DFT results

## HfZrCr4 [F-43m, #216]
PBEsol+DMFT results
electronic heat capacity coefficient γ: 9.948 mJ/(mol K²)

## FeCoIrGa [F-43m]
r2SCAN meta-GGA results
energy above hull: 0.0 meV/atom
cohesive energy: 5.20 eV/atom
states at Fermi level: 0.17 per eV per atom
unenhanced Sommerfeld coefficient: 1.60 mJ/(mol K²)
density: 12.22 g/cm³
formation energy with spin-orbit coupling: -0.347 eV/atom

## La2In8Al [P4/mmm, #123]
r2SCAN meta-GGA results
energy above hull: 32 meV/atom
cohesive energy: 3.19 eV/atom
states at Fermi level: 0.42 per eV per atom
unenhanced Sommerfeld coefficient: 10.9 mJ/(mol K²)
density: 6.95 g/cm³

## In2SbAs [I-42d, #122]
r²SCAN+rVV10 results
vibrational entropy (50 K): 29.6 J/(mol K)
vibrational entropy (100 K): 69.2 J/(mol K)
vibrational entropy (200 K): 127.2 J/(mol K)
vibrational entropy (298 K): 164.4 J/(mol K)
vibrational entropy (600 K): 232.8 J/(mol K)
vibrational entropy (1000 K): 283.2 J/(mol K)

## Rb2InGe4As7 [Cm]
r²SCAN, harmonic, at constant volume results
harmonic heat capacity at 298 K by r2SCAN: 332 J/(mol K)

## Zr6MoSb2 [P-62m, #189]
r2SCAN meta-GGA results
energy above hull: 34 meV/atom
cohesive energy: 5.48 eV/atom
states at Fermi level: 0.62 per eV per atom
unenhanced Sommerfeld coefficient: 13.05 mJ/(mol K²)
density: 7.43 g/cm³
formation energy with spin-orbit coupling: -0.496 eV/atom

## La2Ga2Pb3 [C2/m]
r²SCAN, quasi-harmonic to first order, at constant pressure, with the electrons' part, if any results
heat capacity at constant pressure at 300 K by r2SCAN: 177.8 J/(mol K)

## Y15C19 [P4/mnc]
r2SCAN meta-GGA results
energy above hull: 4 meV/atom
cohesive energy: 6.54 eV/atom
states at Fermi level: 0.25 per eV per atom
unenhanced Sommerfeld coefficient: 20.1 mJ/(mol K²)
density: 5.01 g/cm³